Q: What does GGA-PBEsol give for Ag₂S₂Sr (space group I4₁/amd, tetragonal)?
A: The unit cell volume is 458.6 Å³ and the number of formula units Z is 4.

Q: What does GAM give for ScW₁₀Y (space group C2/m, monoclinic)?
A: The unit cell volume (24 atoms) is 403.7 Å³.

Q: What does GGA-PBEsol give for Pt3Cu7 (space group Amm2)?
A: The unit cell volume is 251.6 Å³ and the number of formula units Z is 2.

Task: estimate the GGA-PBEsol result for NaLi2YP2 (space group P-3m1).
Answer: unit cell volume 103.3 Å³, number of formula units Z 1 and volume per atom 17.21 Å³

Q: What does MACE-MPA-0 (machine-learned potential) give for CaO₂Zn (space group Pmmn, orthorhombic)?
A: The unit cell volume (8 atoms) is 96.94 Å³.

Q: What does r²SCAN give for Rb6Li2Ag4Bi3Sb (space group Cm)?
A: The unit cell volume (Z = 2) is 1158 Å³ and the volume per atom is 36.18 Å³.

Task: estimate the r²SCAN result for WTeSe (space group Pnma).
Answer: unit cell volume 298.8 Å³, number of formula units Z 4 and volume per atom 24.90 Å³

Task: estimate the GGA-PBEsol result for AsCuHfSi (space group P4/nmm, tetragonal).
Answer: unit cell volume (8 atoms) 124.7 Å³